Computed values

| Compound | Space group | Method | Result |
|---|---|---|---|
| WMoRuB2 | Cmmm | GGA-PBEsol | cell volume V 218.4 Å³; number of formula units Z 4; volume per atom 10.92 Å³ |
| In2HfGeTe6 | P-3m1 | r2SCAN+rVV10 | cell volume V (Z = 1) 331.7 Å³ |
| Y5Si2 | C2/c | r²SCAN | cell volume V 763.6 Å³; number of formula units Z 4 |
| C9H5N3S | P-1 | r2SCAN+rVV10 | cell volume V (Z = 2) 385.2 Å³ |
| cubic perovskite BaBiO3 | - | r2SCAN+rVV10 | cell volume V (Z = 1) 82.55 Å³; volume per atom 16.51 Å³ |
| CaPbTi2O6 | P4/mmm | GGA-PBEsol | cell volume V 117.1 Å³; number of atoms in the cell 10 |
| GeS | Fm-3m | rVV10 | cell volume V 167.1 Å³; number of atoms in the cell 8 |
| orthorhombic CdSnO3 | - | r²SCAN | cell volume V (Z = 4) 242.4 Å³; volume per atom 12.12 Å³ |
| HfCr2SiC4 | P3m1 | TPSS | cell volume V (Z = 1) 92.57 Å³ |
| Sn7STe6 | C2/m | PET-OMAD-S (machine-learned potential) | cell volume V 834.9 Å³; number of atoms in the cell 28 |
| pyrite-type RuS2 | - | GGA-PBEsol | cell volume V (12 atoms) 173.9 Å³; volume per atom 14.49 Å³ |
| NaLi2AcBi2 | P-3m1 | r²SCAN | cell volume V 163.8 Å³; number of formula units Z 1; volume per atom 27.31 Å³ |
| ZrZnAl2 | I4/mmm | r²SCAN | cell volume V (16 atoms) 274.1 Å³ |
| Ba2SiS4 | P2_1/m | r²SCAN | cell volume V (14 atoms) 382.7 Å³; volume per atom 27.34 Å³ |
| Sr2ZnBi2 | Cmc2_1 | HISS | cell volume V (Z = 4) 680.6 Å³ |
| Pt | R-3m | HSE | cell volume V (hexagonal axes, 9 atoms) 137.1 Å³ |
| CsBa2F5 | I4/mmm | WC | cell volume V (Z = 2) 343.9 Å³; volume per atom 21.50 Å³ |
| Au2CdSiSeTe3 | P1 | r²SCAN | cell volume V (Z = 2) 496.5 Å³ |
| BaZnTiSe4 | P4/nbm | HSE | cell volume V 420.9 Å³; number of atoms in the cell 14; volume per atom 30.06 Å³ |
| B2 NiMn | Pm-3m | MEAM (force field) | cell volume V 23.36 Å³; number of atoms in the cell 2; volume per atom 11.68 Å³ |
| WAs | P63mc | GGA-PBEsol | cell volume V (4 atoms) 67.50 Å³ |
| In2GaAlP2As2 | C2 | vdW-DF2 | cell volume V (16 atoms) 427.3 Å³; volume per atom 26.70 Å³ |
| WMn2B2C | Cmmm | r²SCAN | cell volume V (Z = 2) 108.8 Å³ |
| L12 AlCo3 | - | GGA-PBE | cell volume V 46.01 Å³; number of formula units Z 1 |
| TeO2 | P2_12_12_1 | r2SCAN+rVV10 | cell volume V 174.5 Å³; number of formula units Z 4 |
| In3AlAs3Bi | R3m | LDA | cell volume V (hexagonal axes) 680.2 Å³; number of atoms in the cell 24 |
| SrCuO6I | P-31m | r²SCAN | cell volume V 256.7 Å³; number of formula units Z 2 |
| InGaAl2P4 | P3m1 | PBE+D3(BJ) | cell volume V 172.1 Å³; number of atoms in the cell 8 |
| ScMoO3 | R32 | r2SCAN+U | cell volume V (hexagonal axes) 712.8 Å³; number of formula units Z 12; volume per atom 11.88 Å³ |
| L12 NbRh3 | - | GGA-PBE | cell volume V (4 atoms) 59.20 Å³ |
| Dy3Fe2Si3 | Cmcm | r²SCAN | cell volume V (32 atoms) 598.4 Å³ |
| MoO3 | Cm | r2SCAN+D4 | cell volume V 128.1 Å³; number of atoms in the cell 8 |